{"formula": "cubic Ca4Pt", "sg": "Pm-3m", "xc": "PET-OMat-S (machine-learned potential)", "minimum optical phonon frequency ω_min at the Γ point (imaginary modes negative) [cm^-1]": 61.05}
{"formula": "orthorhombic Na3HF2", "sg": "Immm", "case": "+0.8% uniaxial strain along [001]", "xc": "DFT-PBEsol", "minimum optical phonon frequency ω_min at the Γ point (imaginary modes negative) [cm^-1]": 148.6, "average ε∞": 2.231, "orientationally averaged refractive index in the long-wavelength limit": 1.494}
{"formula": "tetragonal ZnIn2GeN4", "sg": "I-42m", "xc": "MACE-MPA-0+D3(BJ) (machine-learned potential)", "minimum optical phonon frequency ω_min at the Γ point (imaginary modes negative) [cm^-1]": 123.1}
{"formula": "triclinic SO2", "sg": "P1", "case": "at 2 GPa", "xc": "r²SCAN+D3(BJ)", "minimum optical phonon frequency ω_min at the Γ point (imaginary modes negative) [cm^-1]": 83.65}
{"formula": "rhombohedral Cd4Zn3S6Se", "sg": "R3m", "case": "-1% biaxial strain in the (0001) plane", "xc": "DFT-PBEsol", "minimum optical phonon frequency ω_min at the Γ point (imaginary modes negative) [cm^-1]": 24.20}
{"formula": "rhombohedral K3TaSeTe3", "sg": "R3m", "case": "+1.6% uniaxial strain along [1-100]", "xc": "DFT-PBEsol", "minimum optical phonon frequency ω_min at the Γ point (imaginary modes negative) [cm^-1]": 44.61}
{"formula": "tetragonal SrAl2S4", "sg": "I422", "xc": "DFT-r2SCAN", "minimum optical phonon frequency ω_min at the Γ point (imaginary modes negative) [cm^-1]": 63.30}
{"formula": "Mo3Ir", "sg": "Pm-3n", "case": "at 2.5 GPa", "xc": "DFT-r2SCAN", "minimum optical phonon frequency ω_min at the Γ point (imaginary modes negative) [cm^-1]": 87.69}
{"formula": "triclinic Cu2HgBr2I2", "sg": "P1", "xc": "DFT-HSE06", "minimum optical phonon frequency ω_min at the Γ point (imaginary modes negative) [cm^-1]": 33.19}
{"formula": "tetragonal TiPtCu2", "sg": "P4/mmm", "xc": "DFT-HSE06", "minimum optical phonon frequency ω_min at the Γ point (imaginary modes negative) [cm^-1]": 102.5}
{"formula": "tetragonal Cd3SnSeTe3", "sg": "P4/mmm", "xc": "DFT-PBEsol", "minimum optical phonon frequency ω_min at the Γ point (imaginary modes negative) [cm^-1]": -39.29}
{"formula": "MgCdZn2S4", "sg": "Amm2", "xc": "DFT-PBEsol", "minimum optical phonon frequency ω_min at the Γ point (imaginary modes negative) [cm^-1]": 28.75, "average ε∞": 5.301, "orientationally averaged refractive index in the long-wavelength limit": 2.302}
{"formula": "L12 VRh3", "case": "-1.5% uniaxial strain along [111]", "xc": "MACE-MPA-0 (machine-learned potential)", "minimum optical phonon frequency ω_min at the Γ point (imaginary modes negative) [cm^-1]": 125.5}
{"formula": "rhombohedral Ga4Al3P3Sb4", "sg": "R3m", "case": "+6.75% shear strain between [0001] and [1-100]", "xc": "DFT-r2SCAN", "minimum optical phonon frequency ω_min at the Γ point (imaginary modes negative) [cm^-1]": 30.44}
{"formula": "cubic MnGa", "sg": "P2_13", "case": "on the lattice of MnSi", "xc": "DFT-r2SCAN", "minimum optical phonon frequency ω_min at the Γ point (imaginary modes negative) [cm^-1]": 107.0}
{"formula": "cubic CrCo2Al", "sg": "Fm-3m", "case": "-1% biaxial strain in the (001) plane", "xc": "DFT-PBEsol", "minimum optical phonon frequency ω_min at the Γ point (imaginary modes negative) [cm^-1]": 232.6}